DFT results

* La5S8 in I-4: r²SCAN+rVV10 states at the Fermi level per eV per atom of its element (La 5d) 0.16, states at the Fermi level per eV per atom of its element (La 4f) 0.065, states at the Fermi level per eV per atom of its element (S 3p) 0.77
* HfNi3Pt4 in I4/mmm: r2SCAN site moments (Hf) -0.04 μB, site moments (Pt) 0.18 μB
* CeMnSi in P4/nmm: r2SCAN largest spin moment within a sphere 3.60 μB
* C8H20Cl4N2Pb in P2_1/c: r²SCAN+rVV10 shifted to the HSE06 gap onset of direct absorption at 1 per μm 3.89 eV, calculated onset above band gap 0.00 eV, onset of direct absorption at 10 per μm 4.69 eV, direct absorption at 589 nm 0.00 per μm, efficiency of an ideal solar cell 0.5 μm thick by direct absorption 0.1 %
* BaCoF4 in I4/mcm: r²SCAN+U mean Bader charge (Ba) 1.74 e, mean Bader charge (Co) 1.52 e, mean Bader charge (F) -0.81 e
* Ti7Mo6 in R-3m, +0.75% biaxial strain in the (0001) plane: PBEsol density of states within about 0.4 eV of the Fermi level 1.093 states/eV per atom, energy relative to the unstrained cell 1.495 meV/atom, mean in-plane stress, positive in tension 2.255 GPa
* MnNi5 in C2/m, elements: metals: r2SCAN energy of the cheapest swap of two unlike atoms 0.04 eV
* rocksalt strontium monotelluride, Y atom occupying a Sr lattice site (Y_Sr): r²SCAN+rVV10 with HSE06 band edges (remark: further charges may be stable) zero phonon line (hole capture at charge 0) 2.30 eV